First-principles data

compound  symmetry  system  functional  remark  formation energy with the Fermi level at midgap [eV]
post-aragonite BaCO3  -  native oxygen interstitial (O_i), growth conditions giving the lowest defect formation energy  r2SCAN with HSE06 band edges  further charges may be stable  1.41
monoclinic LaTaO4  -  zirconium-on-lanthanum substitution (Zr_La), growth conditions giving the lowest defect formation energy  r2SCAN with HSE06 band edges  further charges may be stable  -0.68
Sr3P14  P21/c  sulfur-on-phosphorus substitution (S_P), at (0.43, 0.55, 0.82), Wyckoff 4e, for the growth condition that minimizes the defect's E_f  r2SCAN with HSE06 band edges  further charges may be stable  1.88
InGa2Te3  C2/m  interstitial hydrogen (H_i), growth conditions giving the lowest defect formation energy  r2SCAN+rVV10 with HSE06 band edges  -  1.54
Rb5LiO2Te  P4/mmm  vacancy on the tellurium sublattice (V_Te), growth conditions giving the lowest defect formation energy  r2SCAN+rVV10 with HSE06 band edges  further charges may be stable  -0.24
MgZn2S3  Imm2  Li on Zn's site, in the growth that favours it most  r2SCAN with HSE06 band edges  -  0.01
Sr6CaZr(BO3)6  R-3  Zr vacancy, in the growth that favours it most  r2SCAN with HSE06 band edges  -  0.90
Cd3BeTe4  P-43m  vacancy on the cadmium sublattice (V_Cd), growth conditions giving the lowest defect formation energy  r2SCAN+rVV10 with HSE06 band edges  further charges may be stable  0.70